DFT results

Ba$_5$Cd (No. 12) | hybrid DFT (HSE06) | V/N 57.4 A^3/atom
Cs$_2$Cd$_3$ZnF$_{12}$ (No. 166) | hybrid DFT (HSE06) | calculated energy gap for one spin direction 6.58 eV
Mg5Zn2 (Ibam) | DFT (r2SCAN) | net magnetic moment μ 0.00 Bohr magnetons per atom
HZO (No. 7), pair made of a tantalum dopant on a hafnium site and an yttrium dopant on a zirconium site (Ta$_{\mathrm{Hf}}$–Y$_{\mathrm{Zr}}$), compositionally ordered alloy | PBE0 (remark: some electrons of Ta_Hf–Y_Zr(-4) may be the host's own; some electrons of Ta_Hf–Y_Zr(-5) may be the host's own; Ta_Hf–Y_Zr(-5) may not be converged) | (−4/−5) defect level above the top of the valence band 5.91 eV
FePb$_2$ (No. 136) | optB88-vdW (remark: not the ground state) | mean density of states in a window of roughly ±0.2 eV centred on E$_F$ 1.349 states/eV per atom | degree of spin polarisation around E$_F$ -53.69 % | largest local magnetic moment (spin contribution) 2.078 μ_B
rutile platinum dioxide (No. 136) | HSE06 + SOC | electron effective mass along the lightest direction 0.29 mₑ | m$_e$* (heaviest direction) 0.52 mₑ | m*$_{DOS}$ (electrons) 0.35 mₑ | effective density of states at the conduction band edge at 300 K 5.1e+18 per cm³ | effective mass of a hole (m*$_h$) 1.3 mₑ | smallest eigenvalue of the hole effective mass tensor 1.1 mₑ
Y$_2$AsP (No. 166) | DFT (r2SCAN) | number of 4d electrons per yttrium atom in filled states 1.9 | number of 4s electrons per arsenic atom in filled states 1.5 | E$_F$-referenced center of mass of the occupied As 4s partial DOS -10.27 eV | number of 4p electrons per arsenic atom in filled states 4.0 | E$_F$-referenced center of mass of the occupied As 4p partial DOS -2.14 eV | number of 3p electrons per phosphorus atom in filled states 4.0
Sr3Ca3Ag4 (Amm2) | DFT (r2SCAN) | bulk modulus K 29 GPa